Task: estimate the GFN1-xTB (tight binding) result for 2H-WS2 (P63/mmc) (remark: doubtful: it relaxed to a cell whose proportions differ from the given one's by over 8%).
Answer: volume of the conventional unit cell 102.5 Å³ and number of formula units Z 2